Computed values

tetragonal Ba2PdPt4As3 in P-4m2 / DFT (r2SCAN) / unit cell volume (Z = 1) 209.3 Å³
tetragonal CaRuPtSi2 in I-4m2 / DFT (PBEsol) / unit cell volume (Z = 2) 165.9 Å³
orthorhombic CoPdNiSi6 in Imm2 / DFT (r2SCAN) / unit cell volume 245.6 Å³ / number of formula units Z 2
CoAs in Pnma / DFT (PBE) / unit cell volume (Z = 4) 107.8 Å³
trigonal LaRuI in P-3m1 / r2SCAN+rVV10 / unit cell volume 188.4 Å³ / number of formula units Z 2
tetragonal Fe6TlGe in P4/mmm / DFT (r2SCAN) / unit cell volume 106.3 Å³ / number of formula units Z 1
zircon-type lanthanum vanadate / OFR2 / unit cell volume (24 atoms) 358.3 Å³
orthorhombic Zr2AuIn2 in Pmm2 / DFT (r2SCAN) / unit cell volume (20 atoms) 448.8 Å³